Be4P2Te (space group P42/nmc, #137) / HSE06 hybrid DFT / calculated bandgap energy: 1.3 eV
C5H10Ag2N4S2 (space group P2/c, #13) / r²SCAN+rVV10 / E_f: -0.1 eV/atom